| Formula | Symmetry | Case | Method | CBM effective mass [m₀] |
|---|---|---|---|---|
| 1T-PtS2 | - | +6.75% shear strain between [11-20] and [0001] | r2SCAN | 0.30 |
| CsLiO4W | Cc | - | r2SCAN | 0.61 |